DFT results

[r2SCAN] Ta2Re2Co3 (space group P6/mmm): magnetic moment = 0.00 μB per formula unit
[r2SCAN+rVV10] Hf4Sc2BaSe12 (space group P-31m, trigonal): magnetic moment = 0.00 μB per formula unit
[PBEsol] GaCuU (space group P63/mmc, hexagonal) (remark: other calculations of this phase find no net moment): magnetic moment = 2.52 μB per formula unit
[r2SCAN] HfZrCu (space group I4mm): magnetic moment = 0.00 μB per formula unit
[vdW-DF2] ZnNi2Co (space group R-3m, rhombohedral) (remark: another spin order may be lower): magnetic moment = 2.08 μB per formula unit
[r2SCAN] Co2TbP2 (space group I4/mmm, tetragonal) (remark: 4f moments left out; the magnetic order is undecided): magnetic moment = 0.00 μB per formula unit
[r2SCANh] TaCsN2 (space group I-42d, tetragonal): magnetic moment = 0.00 μB per formula unit
[PBE] ThAsS (space group P4/nmm): magnetic moment = 0.00 μB per formula unit
[HSEsol] tetragonal FeTe (space group P4/nmm, tetragonal) (remark: in its own antiferromagnetic order): magnetic moment = 0.00 μB per formula unit
[r2SCAN] MgY5La6 (space group Immm, orthorhombic): magnetic moment = 0.00 μB per formula unit
[r2SCAN] Mn2As (space group Pm, monoclinic): magnetic moment = 0.00 μB per formula unit
[PBEsol+U] cubic perovskite NiAgF3: magnetic moment = 0.00 μB per formula unit
[HSE06] In2Pu (space group Fd-3m, cubic) (remark: another spin order may be lower): magnetic moment = 5.98 μB per formula unit
[MGGAC] CoLaBaO4 (space group I4mm, tetragonal) (remark: other calculations of this phase find no net moment): magnetic moment = 3.14 μB per formula unit
[r2SCAN+rVV10] AlCsCl4 (space group I-4, tetragonal): magnetic moment = 0.00 μB per formula unit
[r2SCAN] VCuSb (space group P4/nmm): magnetic moment = 0.00 μB per formula unit
[WC] Ni4CdZnO8 (space group F-43m, cubic) (remark: another spin order may be lower): magnetic moment = 3.9 μB per formula unit
[r2SCAN] WMn4Al (space group F-43m) (remark: doubtful; other calculations of this phase find no net moment): magnetic moment = 5.11 μB per formula unit
[r2SCAN+rVV10] PbGa2InAu2 (space group R3m, rhombohedral): magnetic moment = 0.00 μB per formula unit
[HSE06] SnGe2O6 (space group Pbcn, orthorhombic): magnetic moment = 0.00 μB per formula unit
[PBEsol] Heusler Mn2VAl (space group Fm-3m) (remark: doubtful): magnetic moment = 1.97 μB per formula unit
[r2SCANh] CdS2O7 (space group P21, monoclinic): magnetic moment = 0.00 μB per formula unit
[r2SCAN+rVV10] Na6SbSI (space group F-43m, cubic): magnetic moment = 0.00 μB per formula unit
[PBEsol] NiMg5O6 (space group C2/m, monoclinic) (remark: other calculations of this phase find no net moment): magnetic moment = 2.00 μB per formula unit
[r2SCAN] Ti2ZrC (space group Cmcm, orthorhombic): magnetic moment = 0.00 μB per formula unit
[r2SCAN+U] Co4BaRa3O12 (space group Imm2, orthorhombic) (remark: the magnetic order is undecided): magnetic moment = 0.00 μB per formula unit
[HSE06+D3] Al2InN3 (space group Cmc21, orthorhombic): magnetic moment = 0.00 μB per formula unit
[RS-DDH] PtNiO3 (space group R-3, rhombohedral): magnetic moment = 0.00 μB per formula unit
[r2SCAN] Gd3NCl6 (space group P-1, triclinic) (remark: the magnetic order is undecided): magnetic moment = 0.00 μB per formula unit
[r2SCAN] Pt3Rh2OsNi2Co (space group I4mm, tetragonal) (remark: the magnetic order is undecided): magnetic moment = 0.00 μB per formula unit
[PW91] Ru2FeNi (space group C2/m) (remark: another spin order may be lower): magnetic moment = 2.30 μB per formula unit
[r2SCAN] V2SnS5Te (space group P3m1, trigonal) (remark: another spin order may be lower): magnetic moment = 2.00 μB per formula unit